{"compound": "rock salt germanium(II) telluride", "method": "PBEsol", "cell volume V (Z = 4) [Å³]": 205.7}
{"compound": "marcasite-type ruthenium ditelluride", "space_group": "Pnnm", "method": "PET-OMAD-S (machine-learned potential)", "cell volume V [Å³]": 136.5, "number of formula units Z": 2}
{"compound": "MoSn2S6", "space_group": "R-3", "method": "LDA", "cell volume V (hexagonal axes, Z = 3) [Å³]": 541.9}
{"compound": "Mg3La3Pt2Pd", "space_group": "P-62m", "method": "PET-OMat-S (machine-learned potential)", "cell volume V [Å³]": 215.2, "number of formula units Z": 1}